Calculated properties

| Formula | Symmetry | Method | Remark | Orbital magnetic moment of the most magnetic element [Bohr magnetons] |
|---|---|---|---|---|
| FeAu2Ga | No. 225 | LDA | not the ground state | 0.088 |